Computed values

According to r²SCAN+U, TlHg2UCl6 (Fm-3m) has an average net Bader charge per Tl atom of 0.84 e, an average net Bader charge per Hg atom of 0.03 e, an average net Bader charge per U atom of 2.54 e and an average net Bader charge per Cl atom of -0.57 e.

According to DFT (r2SCAN), Li4(BH4)(NH2)3 (#199) has a Li phonon band center of 370 cm-1, a B phonon band center of 571 cm-1, a N phonon band center of 447 cm-1 and a H phonon band center of 1473 cm-1.

According to r²SCAN+rVV10, a-Hf0.54Ti0.46O2 (remark: a learned potential made the glass; this method failed its lab check; its conductivities tend to be low) has an AF thermal conductivity at 600 K of 1.10 W/mK.

At the r²SCAN+rVV10 shifted to the HSE06 gap level, Tl3PmAc2S6 (C2/m) shows a zero-frequency electronic refractive index of 2.51, an optical permittivity ε_opt of 6.30, a real refractive index (589 nm) of 2.68, a long-wavelength refractive-index anisotropy of 0.007, an optical anisotropy Δn (589 nm) of 0.013 and an Abbe number of 11.

At the DFT (r2SCAN) level, BiMnIn2S6 (#2) shows an electron DOS effective mass of 2.4 m_0, an effective density of states for electrons at T = 300 K of 9e+19 cm^-3, a CB1–CB2 separation within the CBM spin channel of 0.00 eV, a m_h* of 2.3 m_0, a hole density-of-states effective mass of 3.3 m_0 and a N_v at 300 K of 1.5e+20 cm^-3.

According to DFT (r2SCAN), SrAl2O(BO3)2 (#167) has an energy above the convex hull of 22 meV atom⁻¹, an E_coh of 6.50 eV per atom and a calculated density of 2.73 g/cm3.

At the r²SCAN+U level, CaPuO2(SeO3)2 (#2) shows a modulus of the Pu atomic spin moment with SO coupling of 1.53 Bohr magnetons and a total m_s (with SOC) of 1.87 μB per formula unit.

According to r²SCAN+rVV10, orthorhombic Sr2Si (001) deposited on cubic RbF (100) has a W_sep of 0.391 J m⁻², a smallest cross-interface atomic separation of 2.47 Å and a potential step due to the interface dipole of 2.45 eV.

According to r²SCAN+U+rVV10, MnPtCl6 (C2) has a bulk modulus B of 19 GPa.

According to DFT (r2SCAN), Ti3FeCu2Al3 (#189) has a magnitude of e²qQ/h at the Al site of 4.94 MHz and an Al NQR frequency ν_NQR (highest line) of 1.41 MHz.

According to DFT (r2SCAN), Sc5Zn4Al (#123) has a modulus of elasticity in shear of 49.9 GPa, a Young's modulus of 125 GPa, a Poisson's ratio ν of 0.25, a calculated density of 4.58 g/cm3, a bulk modulus B of 82.5 GPa and a universal elastic anisotropy index of 1.8.

According to DFT (r2SCAN), TiPd2Ag (P4/mmm) has an average net Bader charge per Ti atom of 1.57 e, an average net Bader charge per Pd atom of -0.74 e and an average net Bader charge per Ag atom of -0.10 e.

At the r²SCAN with HSE06 band edges level, an oxygen-for-fluorine substitution in cubic KY3F10 (Wyckoff site 32f, x = 0.39, y = 0.39, z = 0.39, optimal growth conditions for forming this defect) shows a formation energy E_f of the defect with charge +3 for a Fermi level at the top of the valence band of -1.41 eV, a formation energy E_f of the defect with charge +2 for a Fermi level at the top of the valence band of -1.07 eV, a formation energy E_f of the defect with charge +1 for a Fermi level at the top of the valence band of 0.33 eV, a formation energy E_f of the defect with charge 0 for a Fermi level at the top of the valence band of 1.93 eV and a formation energy E_f of the defect with charge -1 for a Fermi level at the top of the valence band of 5.44 eV.

At the DFT (r2SCAN) level, MoFe2Pt9 (#123) shows a net magnetic moment μ of 0.06 μB per atom.

At the r²SCAN+rVV10 level, BaEr2Se4 (#62) (temp. 300 K) shows a lattice thermal conductivity κ_L in the a direction of 1.8 W/mK, a κ_L,b of 3.9 W/mK and a lattice thermal conductivity κ_l in the c direction of 1.9 W/mK.

According to DFT (r2SCAN), Y3Pd2Pt (P21/m) has a real dielectric function ε_1(633 nm) of -1.5 and an imaginary permittivity ε″ at 633 nm of 15.

According to r²SCAN+rVV10, P63/mmc MnAs(10-10) on I-42d CuInS2(110) has a smallest cross-interface atomic separation of 2.30 Å and a potential step due to the interface dipole of -0.282 eV.

At the r²SCAN+U shifted to the HSE06 gap level, lanthanum chromate(V) (#141) shows a computed onset energy in excess of the band gap E_g of 0.12 eV, a direct optical absorption onset E_onset at 10 μm⁻¹ of 4.14 eV, a direct-transition absorption coefficient α(589 nm) of 0.00 per μm and an ideal solar cell efficiency for a 0.5 μm thick absorber with direct absorption only of 7.9 %.

At the DFT (r2SCAN) level, Ce2Y (#191) shows a max. atomic moment of 1.06 Bohr magnetons, a μ_0M_s of 0.37 T, a magnitude of the spin polarisation P at the Fermi energy of 7 % and a FM stabilisation energy against the most favourable competing order of 17.4 meV per magnetic atom.

According to DFT (r2SCAN), Ti2TaW2Mo4 (#12) has a density of states N(E) averaged over approximately E_F ± 0.2 eV of 0.726 states/eV per atom.

According to DFT (r2SCAN), Cu2CdGeTe4 (I-42m) (+2.4% biaxial strain in the (001) plane) has a relative change in the (001) interplanar spacing of -2.950 %.

According to r²SCAN + SOC, VRh3Al2 (#123) has a V orbital moment for magnetization along [1 −1 0] of -0.005 Bohr magnetons and a V orbital moment for magnetization along [110] of -0.008 Bohr magnetons.

According to DFT (r2SCAN), ZrTiTe (#62) has a Te 5p orbital occupancy per atom of 4.2 and a DOS-weighted average of E − E_F over occupied Te 5p states of -5.40 eV.

According to DFT (r2SCAN), BaAu3Si (#160) has an imaginary part of the interband dielectric function at 0.5 eV of 14, an imaginary part of the interband dielectric function at 0.75 eV of 13, an imaginary part of the interband dielectric function at 1 eV of 16, an imaginary part of the interband dielectric function at 1.25 eV of 20, an imaginary part of the interband dielectric function at 1.5 eV of 24 and an imaginary part of the interband dielectric function at 2 eV of 11.

At the DFT (r2SCAN) level, BiGaIr2S6 (#11) shows a conduction-band effective mass along b of 0.56 m_0, an electron effective mass m_e* at 15° from the (001) normal of 1.1 m_0 and an electron effective mass along a direction 15° from [100] of 6.8 m_0.

At the DFT (r2SCAN) level, Rb2YBiO4 (P2/m) shows a conduction-band effective mass along b of 0.42 m_0, a m_e* at 12° from [101] of 0.89 m_0 and a m_e* at 18° from [10−1] of 4.4 m_0.

At the r²SCAN+rVV10 level, PtGeS4 (#12) shows a computed band gap of the monolayer of 1.43 eV, a computed monolayer direct band gap of 1.94 eV and a computed E_g (monolayer, with SOC) of 1.47 eV.

At the hybrid DFT (HSE06) level, SrCo3Al2 (#191) shows a density of states N(E) averaged over approximately E_F ± 0.4 eV of 0.306 states/eV per atom, a spin polarization near E_F of 50.87 % and a highest spin magnetic moment among all atomic sites of 1.866 Bohr magnetons.

At the DFT (r2SCAN) level, LiBaB3S6 (Cc) shows a hole effective mass at 6 degrees from the direction perpendicular to the bc plane of 1.7 m_0, an effective mass of holes in the b direction of 2.6 m_0 and a hole effective mass m_h* at 6° from [001] of 10 m_0.

According to DFT (r2SCAN), BaScO2F (#123) has an electron DOS effective mass of 1.8 m_0, an effective density of states for electrons at T = 300 K of 5.9e+19 cm^-3, an energy separation between the two lowest conduction bands of 0.00 eV, a m_h* of 1.5 m_0, a hole density-of-states effective mass of 2.7 m_0 and a N_v at 300 K of 1.1e+20 cm^-3.

According to hybrid DFT (HSE06), Fe on Zr's site in PbZrO3 (Pbam) has a trap level E_t − E_v (−/2−) of 2.48 eV and a trap depth E_c − E_t (−/2−) of 1.41 eV.

At the DFT (r2SCAN) level, HfZrPt2Ga4 (#38) (at 8 GPa) shows a computed band-gap energy of 0.00 eV.